First-principles data

rutile MgF2 [No. 136] by DFT-PBEsol -> unit-cell volume 65.61 Å³, number of atoms in the cell 6, volume per atom 10.93 Å³
CoMn3B2 [No. 42] by DFT-PBEsol -> unit-cell volume (24 atoms) 204.4 Å³
CsLi4Pb2Cl13 [No. 1] by r2SCAN+rVV10 -> unit-cell volume 491.8 Å³, number of atoms in the cell 20, volume per atom 24.59 Å³
Sc3Hg3CN [P3m1] by r2SCAN+rVV10 -> unit-cell volume (8 atoms) 137.5 Å³, volume per atom 17.19 Å³
Ba3ZrTi2N6 [No. 59] by DFT-r2SCAN -> unit-cell volume 400.8 Å³, number of atoms in the cell 24
CuAl3 [No. 139] by PET-OMAD-S (machine-learned potential) -> unit-cell volume 118.1 Å³, number of formula units Z 2
FeCoNi2 [No. 47] by DFT-PBEsol -> unit-cell volume (4 atoms) 42.35 Å³, volume per atom 10.59 Å³
BaZn3In [No. 107] by DFT-PBEsol -> unit-cell volume 230.1 Å³, number of atoms in the cell 10
NbGa2 [No. 62] by DFT-r2SCAN -> unit-cell volume (12 atoms) 192.7 Å³
MgCoZn [P-4m2] by DFT-r2SCAN -> unit-cell volume 174.6 Å³, number of atoms in the cell 12, volume per atom 14.55 Å³
In2GaAl2Sb5 [No. 44] by DFT-PBEsol -> unit-cell volume 621.4 Å³, number of formula units Z 2, volume per atom 31.07 Å³
L21 VNi2Al by SCAN+rVV10 -> unit-cell volume 186.4 Å³, number of atoms in the cell 16
K4TiVF10 [No. 12] by DFT-PBEsol -> unit-cell volume (Z = 2) 529.7 Å³, volume per atom 16.55 Å³
SrNiN [No. 62] by DFT-r2SCAN -> unit-cell volume (36 atoms) 625.0 Å³
Si2GeN4 [P21/m] by PET-OMat-S+D3(BJ) (machine-learned potential) -> unit-cell volume (Z = 2) 155.3 Å³
Rb2LiAsO4 [No. 36] by DFT-r2SCAN -> unit-cell volume (32 atoms) 535.4 Å³, volume per atom 16.73 Å³